{"compound": "Ba4I3Pt", "space_group": "P2/c, no. 13", "method": "r2SCAN+rVV10", "Ba 5d contribution to N(EF) in states per eV per Ba atom": 0.23, "Pt 5d contribution to N(EF) in states per eV per Pt atom": 0.039, "I 5p contribution to N(EF) in states per eV per I atom": 0.013}
{"compound": "Mo6Ti", "space_group": "R-3m, no. 166", "method": "r2SCAN", "Ti 3d contribution to N(EF) in states per eV per Ti atom": 0.47, "Mo 4d contribution to N(EF) in states per eV per Mo atom": 0.36}
{"compound": "TaZn2Al", "space_group": "P4/mmm", "method": "r2SCAN", "Ta 5d contribution to N(EF) in states per eV per Ta atom": 0.53, "Zn 3d contribution to N(EF) in states per eV per Zn atom": 0.010, "Al 3p contribution to N(EF) in states per eV per Al atom": 0.12}
{"compound": "In9Nd11Ni4", "space_group": "Cmmm, no. 65", "method": "r2SCAN", "Nd 5d contribution to N(EF) in states per eV per Nd atom": 0.74, "Ni 3d contribution to N(EF) in states per eV per Ni atom": 0.30, "In 5s contribution to N(EF) in states per eV per In atom": 0.034, "In 5p contribution to N(EF) in states per eV per In atom": 0.34}